DFT results

Calculations on monoclinic ordered Ta0.5Nb0.5ON (No. 12) with DFT-r2SCAN yield an elastic constant (C44) of 53.3 GPa, an elastic constant (C55) of 52.0 GPa, an elastic constant (C66) of 60.5 GPa, an elastic constant (C15) of -2.3 GPa, an elastic constant (C25) of -6.7 GPa and an elastic constant (C35) of -16.1 GPa.

With DFT-r2SCAN, we obtain for PdAu2Sn2Sb2 (C2/m) an elastic constant (C44) of 27.7 GPa, an elastic constant (C55) of 33.6 GPa, an elastic constant (C66) of 28.6 GPa, an elastic constant (C15) of -11.0 GPa, an elastic constant (C25) of -2.9 GPa and an elastic constant (C35) of -2.7 GPa.